crystal; symmetry; theory; result
ScMgRh₄; F-43m, No. 216; r2SCAN; unit cell volume (Z = 4) 383.5 Å³
Ti₄ZnInP₂; P-6m2, No. 187; SOGGA; unit-cell volume (Z = 1) 134.0 Å³